Calculated properties

- orthorhombic Si5 Y3 (Fdd2): r²SCAN temperature coefficient of resistivity at room temperature 0.39 % per K, resistivity ρ at T = 77 K 9.0 μΩ cm, ρ_wire (8 nm, 300 K, best of three axes) 69 μΩ cm, current-weighted electron mean free path at room temperature 4.0 nm, Drude scattering time τ at room temperature 9.8 fs, electronic contribution to the thermal conductivity at room temperature (Wiedemann–Franz law) 9.6 W/m·K